DFT results

CaV$_4$O$_6$ (Cmcm) by r²SCAN => unit cell volume (Z = 4) 454.1 Å³
CaHgAs (C2/m) by SevenNet-l3i5+D3(BJ) (machine-learned potential) => volume of the unit cell 300.4 Å³, number of atoms in the cell 12